Calculated properties

Crystal	Space group	Method	Result
CsRb2FeCl5	I4/mcm	r2SCAN+U+rVV10	electron DOS mass mde 23 m0; effective conduction band density of states (300 K) 2.8e+21 cm⁻³; separation between the lowest conduction band and the next one of the same spin 0.39 eV; DOS effective mass m*_DOS (holes) 19 m0; VB effective density of states at room temperature 2.1e+21 cm⁻³; ΔE to next VB (same spin) 0.73 eV
KMnF3	Pnma	r2SCAN+U	electron DOS mass mde 0.52 m0; effective conduction band density of states (300 K) 9.5e+18 cm⁻³; separation between the lowest conduction band and the next one of the same spin 1.45 eV; valence-band hole effective mass 12 m0; DOS effective mass m*_DOS (holes) 30 m0; VB effective density of states at room temperature 4.1e+21 cm⁻³
KSc(CO3)2	R-3	r²SCAN	electron DOS mass mde 1.4 m0; effective conduction band density of states (300 K) 4.1e+19 cm⁻³; spacing of the two lowest CBs 0.79 eV; valence-band hole effective mass 11 m0; DOS effective mass m*_DOS (holes) 20 m0; VB effective density of states at room temperature 2.2e+21 cm⁻³
K2EuP4O12	I-4	r²SCAN	electron DOS mass mde 0.35 m0; effective conduction band density of states (300 K) 5.3e+18 cm⁻³; separation between the lowest conduction band and the next one of the same spin 1.41 eV; energy distance to the bottom of the conduction band of opposite spin 0.06 eV; DOS effective mass m*_DOS (holes) 34 m0; VB effective density of states at room temperature 4.9e+21 cm⁻³
KBaUS4	I4mm	r2SCAN+rVV10	electron DOS mass mde 9.1 m0; effective conduction band density of states (300 K) 6.9e+20 cm⁻³; separation between the lowest conduction band and the next one of the same spin 0.00 eV; DOS effective mass m*_DOS (holes) 27 m0; VB effective density of states at room temperature 3.5e+21 cm⁻³; ΔE to next VB (same spin) 0.19 eV